First-principles data

At the vdW-DF-cx level, RbY(TeO3)2 in Pnma shows a volume of the conventional unit cell (40 atoms) of 693.2 Å³.
At the r2SCAN meta-GGA level, BaLaO in P4/nmm, #129 shows a conventional cell volume of 234.3 Å³ and a number of formula units Z of 2.
According to MACE-MPA-0 (machine-learned potential), Pb$_{2}$Si$_{5}$Ge$_{3}$O$_{18}$ in Pm, #6 has a cell volume of 365.4 Å³ and a number of formula units Z of 1.
At the PET-OMAD-S (machine-learned potential) level, Heusler HfRu$_{2}$Sn in Fm$\bar{3}$m, #225 shows a unit-cell volume of 257.9 Å³ and a number of atoms in the cell of 16.
At the DFT (PBEsol) level, Cd$_{3}$ZnS$_{4}$ in P$\bar{4}$3m, #215 shows a unit-cell volume of 186.3 Å³ and a number of formula units Z of 1.
At the r2SCAN+rVV10 level, CdIn$_{2}$Se$_{4}$ in I$\bar{4}$2m, #121 shows a cell volume V of 397.2 Å³, a number of atoms in the cell of 14 and a volume per atom of 28.37 Å³.
According to r2SCAN+rVV10, GeSb in P$\bar{3}$m1, #164 has a unit cell volume (4 atoms) of 110.9 Å³ and a volume per atom of 27.72 Å³.
At the r2SCAN meta-GGA level, high quartz (SiO$_{2}$) shows a unit-cell volume of 123.0 Å³ and a number of formula units Z of 3.
At the DFT-LDA level, Hg4SeTe2S in Pm shows a volume of the conventional unit cell (8 atoms) of 239.4 Å³.
According to PET-OMat-S (machine-learned potential), CoCrSi2 in P21 has a unit cell volume of 92.69 Å³, a number of formula units Z of 2 and a volume per atom of 11.59 Å³.
According to DFT-LDA, ordered Mg$_{0.75}$Zn$_{0.25}$O in Pm$\bar{3}$m, #221 has a volume of the conventional unit cell (8 atoms) of 73.70 Å³.
According to HISS, TaCo in Pnma has a cell volume of 110.9 Å³ and a number of atoms in the cell of 8.
At the PET-OMAD-S (machine-learned potential) level, Ti2TaNbN4 in R3m shows a unit cell volume (hexagonal axes, 24 atoms) of 237.7 Å³ and a volume per atom of 9.902 Å³.
According to DFT (PBEsol), SrNb$_{2}$C$_{2}$ in P2/m, #10 has a unit cell volume of 85.15 Å³, a number of atoms in the cell of 5 and a volume per atom of 17.03 Å³.
At the DFT (PBEsol) level, YCoSi in P4/nmm, #129 shows a volume of the conventional unit cell of 101.1 Å³, a number of formula units Z of 2 and a volume per atom of 16.85 Å³.
According to DFT (PBEsol), Ir$_{2}$PdZn$_{3}$ in Cmmm, #65 has a conventional cell volume (12 atoms) of 161.3 Å³.